Calculated properties

Within r2SCAN, Y3Sc3ReTe2 (P-62m) is found to have a theoretical density of 6.25 g cm⁻³, a decomposition energy (negative if stable) of -35 meV/atom, an energy of cohesion of 4.85 eV per atom and an electronic DOS g(EF) of 0.66 per eV per atom.
the silver tantalum telluride Ag₃TaTe₄ (P4̄3m) was studied in HSE06, where its theoretical electronic band gap equals 1.90 eV.
Within r2SCAN, the actinium scandium oxide AcScO₃ (Pnma) is found to have a magnetic moment per atom of 0.00 μB/atom.
the rubidium magnesium zinc arsenide RbMg₂Zn₂As₃ (R3̄m) was studied in HSE06, where its theoretical electronic band gap equals 1.36 eV.
Within r2SCAN, the lithium manganese oxide LiMn₂O₃ (Immm) is found to have a magnetic moment per atom of 0.00 μB/atom.
ThCr2Si2-type ScCo₂Si₂ was studied in PBEsol (remark: without LO-TO splitting), where its highest phonon wavenumber at q = 0 (without LO–TO splitting) equals 490 1/cm.
Within PBEsol, intermetallic WRe (Pm3̄m) (remark: doubtful) is found to have a Fermi-surface average of vF of 6.009 10⁵ m/s.
A nanosheet of HfS₃ (hafnium trisulfide) was studied in PBEsol, where its ionisation energy equals 5.87 eV.